Formula  Symmetry  Functional  Remark  Result
Ca2PI  R-3m  r2SCAN+rVV10  -  bulk elastic modulus 38 GPa
PbSb2Te4  R-3m, #166  rev-vdW-DF2  -  calculated minimum vertical gap between the valence and conduction bands 0.12 eV
Zr2Pt2GaAl  P-6m2, #187  PET-OMat-S (machine-learned potential)  without LO-TO splitting  top zone-centre optical mode 313 cm⁻¹
RbCeTe2  R-3m, #166  PBEsol  the magnetic order is undecided  maximum magnetic moment on an individual atom 0.99 μB; spontaneous magnetization 0.08 T; energy change from FM to the most stable non-FM ordering 0.0 meV per magnetic atom